DFT results

| crystal | symmetry | system | theory | work function [eV] |
|---|---|---|---|---|
| La2Rh5B4(010) surface | Fmmm, orthorhombic | La2Rh termination above 2 B | r²SCAN | 3.45 |
| MnP-type PdSi | Pnma | (001) surface, ending in Si over Pd | r²SCAN | 4.75 |